Compound  Space group  Method  Result
Ce2O2IBr  P4mm  r2SCAN+U  electron DOS effective mass 2.1 m₀; conduction band effective density of states Nc at 300 K 7.5e+19 per cm³; ΔE to next CB (same spin) 0.14 eV; energy separation to the opposite-spin conduction band minimum 0.56 eV; hole effective mass 14 m₀; m*_DOS,h 6.9 m₀
Na5SbS4Br2  Amm2  r2SCAN+rVV10  electron DOS effective mass 1.2 m₀; conduction band effective density of states Nc at 300 K 3.4e+19 per cm³; energy difference between the first and second conduction bands 1.85 eV; hole effective mass 2.0 m₀; m*_DOS,h 2.8 m₀; 300 K effective density of valence-band states NV 1.2e+20 per cm³
β-ReCl4  -  r2SCAN+rVV10  electron DOS effective mass 16 m₀; conduction band effective density of states Nc at 300 K 1.5e+21 per cm³; ΔE to next CB (same spin) 0.00 eV; hole effective mass 11 m₀; m*_DOS,h 16 m₀; 300 K effective density of valence-band states NV 1.6e+21 per cm³
Ba3Sr3Sb2N2  P63/mmc  r2SCAN+rVV10  electron DOS effective mass 0.78 m₀; conduction band effective density of states Nc at 300 K 1.7e+19 per cm³; energy difference between the first and second conduction bands 0.00 eV; hole effective mass 0.37 m₀; m*_DOS,h 0.36 m₀; 300 K effective density of valence-band states NV 5.5e+18 per cm³